Q: What does r2SCAN+rVV10 give for C₂H₃AgN₆O₂ [P2₁/c]?
A: The m_e* at 6° from the (100) plane normal is 2.6 m_0, the m_e* along b is 2.7 m_0 and the electron effective mass at 6° from the c axis is 7.0 m_0.